Simulation summary

compound; space group; functional; epitaxial strain on Ni(111) (best simple symmetry-preserving lattice match) [%]
sodium magnesium iron arsenide (NaMgFeAs2); P3m1; r2SCAN; 1.1